First-principles data

1. MgCd<sub>2</sub>Zn<sub>3</sub>Se<sub>6</sub> (P3m1): PBEsol cell volume V 298.2 Å³, number of formula units Z 1
2. Nb<sub>6</sub>O (C2/m): r2SCAN unit cell volume 230.2 Å³, number of atoms in the cell 14, volume per atom 16.44 Å³
3. CGeSi<sub>14</sub> (P-42m): PBEsol cell volume V (16 atoms) 298.6 Å³
4. Y<sub>8</sub>RhSe<sub>7</sub> (Cmmm): r2SCAN unit-cell volume (32 atoms) 771.2 Å³, volume per atom 24.10 Å³
5. As<sub>3</sub>GaN<sub>4</sub> (P3m1): PET-MAD-S 1.6 (machine-learned potential) conventional cell volume (8 atoms) 135.1 Å³, volume per atom 16.89 Å³
6. Ba<sub>2</sub>FeAl<sub>2</sub>O<sub>6</sub> (C2/m): PBE+U cell volume V 332.9 Å³, number of formula units Z 2
7. RbTl(SO<sub>4</sub>)<sub>2</sub> (R32): r2SCAN unit-cell volume (hexagonal axes) 539.6 Å³, number of atoms in the cell 36
8. NiPS (Pmn2<sub>1</sub>): r2SCAN cell volume V 87.30 Å³, number of formula units Z 2
9. Pb<sub>2</sub>ZnWO<sub>6</sub> (I4/m): PBEsol cell volume V (20 atoms) 253.2 Å³, volume per atom 12.66 Å³
10. NaZn<sub>4</sub>Sb<sub>3</sub> (P-6m2): r2SCAN+rVV10 volume of the unit cell (Z = 1) 196.8 Å³
11. Sc3AlN4 (P-6m2): PET-OMat-S (machine-learned potential) unit cell volume 102.4 Å³, number of formula units Z 1
12. RbPbSbBr2Cl4 (C2): HSE06 unit-cell volume 689.2 Å³, number of formula units Z 2, volume per atom 38.29 Å³
13. ordered In<sub>0.5</sub>Al<sub>0.5</sub>N (P4/mmm): PBEsol unit-cell volume 42.75 Å³, number of atoms in the cell 4
14. NiIn4C2 (C2/m): r2SCAN+rVV10 volume of the unit cell 2624 Å³, number of atoms in the cell 140
15. beta1-PdZn: r2SCAN unit cell volume 27.84 Å³, number of atoms in the cell 2, volume per atom 13.92 Å³
16. V<sub>7</sub>Ga (F4<sub>1</sub>32): r2SCAN cell volume 857.0 Å³, number of formula units Z 8
17. MgY2Ni9 (R3m): SevenNet-0 (machine-learned potential) unit cell volume (hexagonal axes, Z = 3) 500.0 Å³
18. TaNbVN<sub>3</sub> (P3m1): PET-MAD-S 1.6 (machine-learned potential) unit cell volume 60.81 Å³, number of atoms in the cell 6
19. AlBN<sub>2</sub> (P-4m2): r2SCAN unit cell volume (8 atoms) 64.17 Å³
20. RuNiSi<sub>3</sub> (I4mm): PET-OMat-S (machine-learned potential) volume of the conventional unit cell (10 atoms) 127.2 Å³, volume per atom 12.72 Å³
21. CaYPtGa (Amm2): HSE06 cell volume V 191.6 Å³, number of formula units Z 2
22. SrZrPd<sub>2</sub> (P4/mmm): MACE-MPA-0 (machine-learned potential) unit cell volume (Z = 1) 89.75 Å³
23. NbAs (I4<sub>1</sub>md): SevenNet-0 (machine-learned potential) unit cell volume (8 atoms) 143.9 Å³, volume per atom 17.99 Å³
24. CSi<sub>3</sub> (P-4m2): PET-MAD-S 1.6 (machine-learned potential) unit-cell volume 57.97 Å³, number of atoms in the cell 4, volume per atom 14.49 Å³
25. stannite Ag<sub>2</sub>ZnSnS<sub>4</sub>: PET-OMat-S (machine-learned potential) cell volume V (Z = 2) 376.5 Å³
26. SrAu<sub>3</sub>Ge<sub>2</sub> (C2/m): r2SCAN volume of the conventional unit cell 513.1 Å³, number of formula units Z 4
27. CaAuF<sub>5</sub> (P-1): SevenNet-l3i5 (machine-learned potential) volume of the unit cell 128.0 Å³, number of formula units Z 1, volume per atom 18.29 Å³
28. VSCl (Pmmn): r2SCAN+rVV10 conventional cell volume 120.4 Å³, number of formula units Z 2, volume per atom 20.07 Å³
29. ThCr2Si2-type BaNi<sub>2</sub>As<sub>2</sub>: r2SCAN+rVV10 volume of the conventional unit cell 197.6 Å³, number of atoms in the cell 10
30. cubic BAs (F-43m): PBE unit cell volume 111.9 Å³, number of atoms in the cell 8, volume per atom 13.99 Å³
31. Sc<sub>3</sub>Ti<sub>5</sub>C<sub>8</sub> (R-3m): PET-OMat-S (machine-learned potential) conventional cell volume (hexagonal axes, 48 atoms) 531.0 Å³, volume per atom 11.06 Å³
32. AgInTe<sub>2</sub> (R3m): r2SCAN volume of the conventional unit cell (hexagonal axes, 12 atoms) 411.4 Å³, volume per atom 34.28 Å³